Compound, Space group, Method, Remark, Result
hexagonal GdNi5, "P6/mmm, No. 191", SevenNet-l3i5 (machine-learned potential), -, cell volume (Z = 1) 81.82 Å³
tetragonal Rh2ZnAl, "P4/mmm, No. 123", r2SCAN+D3(BJ), -, cell volume (4 atoms) 52.02 Å³
orthorhombic Mn6MoW2, "Fmmm, No. 69", DFT (PBEsol), doubtful: it relaxed to a cell whose proportions differ from the given one's by over 8%, unit cell volume (Z = 4) 448.1 Å³
cubic Ru5Ni3, "Im-3m, No. 229", r2SCAN+rVV10, doubtful, unit cell volume (Z = 2) 201.5 Å³; volume per atom 12.59 Å³
trigonal Bi5NiPd10Te7, "P3m1, No. 156", r2SCAN meta-GGA, -, conventional cell volume (23 atoms) 515.2 Å³
YCl, C2/m, optPBE-vdW, -, unit cell volume 227.3 Å³; number of formula units Z 4
YCuSi, Cmcm, r2SCAN+D3(BJ), -, cell volume 219.2 Å³; number of formula units Z 4
CuPtI6, C2/m, r2SCAN+D3(BJ), -, unit-cell volume 525.7 Å³; number of formula units Z 2; volume per atom 32.86 Å³
trigonal SrEuSiO4, "P-3m1, No. 164", r2SCAN+rVV10, -, cell volume (Z = 2) 202.9 Å³
Ba2ZnSb, Fm-3m, r2SCAN meta-GGA, -, unit cell volume 576.6 Å³; number of atoms in the cell 16; volume per atom 36.04 Å³
LaPt3Sb, I4mm, PET-OMat-S (machine-learned potential), -, cell volume V 213.5 Å³; number of atoms in the cell 10
trigonal BeZnSeTe, "P3m1, No. 156", DFT-LDA, -, unit cell volume 85.57 Å³; number of atoms in the cell 4
trigonal Sr3Mg2Ag2Sb4, "P-3m1, No. 164", DFT (PBEsol), -, cell volume V 313.7 Å³; number of atoms in the cell 11
tetragonal Zr4RuPd, "P4/mmm, No. 123", DFT (PBEsol), -, unit-cell volume 113.5 Å³; number of formula units Z 1; volume per atom 18.92 Å³
monoclinic Ba2CaNbSe6, "C2/m, No. 12", r2SCAN meta-GGA, -, unit cell volume (Z = 2) 583.9 Å³
infinite-layer BaFeO2, -, r2SCAN meta-GGA, -, volume of the conventional unit cell (Z = 1) 62.40 Å³
cubic Y12Ni6Ga, "Im-3, No. 204", r2SCAN meta-GGA, -, unit cell volume 905.2 Å³; number of atoms in the cell 38; volume per atom 23.82 Å³
tetragonal BaTi2P2, "I4/mmm, No. 139", PET-OMat-S (machine-learned potential), -, conventional cell volume (10 atoms) 223.4 Å³; volume per atom 22.34 Å³
monoclinic Cs2Rb3H5, "C2/m, No. 12", r2SCAN+rVV10, -, volume of the conventional unit cell (20 atoms) 570.6 Å³
orthorhombic Ca2GaAl, "Cmcm, No. 63", r2SCAN+D3(BJ)-ATM, -, volume of the conventional unit cell 386.6 Å³; number of formula units Z 4
LiScTe2, P-3m1, r2SCAN meta-GGA, -, unit cell volume 104.0 Å³; number of formula units Z 1
zinc-blende GeC, F-43m, SCAN+rVV10, -, unit cell volume (Z = 4) 95.02 Å³
orthorhombic sodium germanate (Na2GeO3), "Cmc21, No. 36", SOGGA, -, cell volume V 332.5 Å³; number of formula units Z 4
rhombohedral NaInI3, "R-3, No. 148", r2SCAN+rVV10, -, "unit cell volume (hexagonal axes, 30 atoms) 1169 Å³"
hexagonal Sc3Ti4, "P63/m, No. 176", r2SCAN meta-GGA, -, cell volume 283.5 Å³; number of formula units Z 2
Zn7Be8PdS16, P1, r2SCAN meta-GGA, -, cell volume V (Z = 1) 545.3 Å³; volume per atom 17.04 Å³
tetragonal GaAlP2, "P-4m2, No. 115", SevenNet-l3i5 (machine-learned potential), -, unit-cell volume 83.29 Å³; number of atoms in the cell 4
Li2PbNb2O7, I4/mmm, DFT (PBEsol), -, cell volume 281.9 Å³; number of formula units Z 2; volume per atom 11.75 Å³
Na2US3, C2/m, r2SCAN+rVV10, -, conventional cell volume (24 atoms) 545.5 Å³
trigonal Cd3ZnS2Se2, "P3m1, No. 156", RPBE, -, unit cell volume 216.9 Å³; number of atoms in the cell 8; volume per atom 27.11 Å³
Ba2GdRuO6, Fm-3m, r2SCAN meta-GGA, -, unit cell volume 594.4 Å³; number of atoms in the cell 40
rhombohedral Hg2STe, "R3m, No. 160", DFT (PBEsol), -, volume of the conventional unit cell (hexagonal axes) 359.3 Å³; number of formula units Z 3; volume per atom 29.94 Å³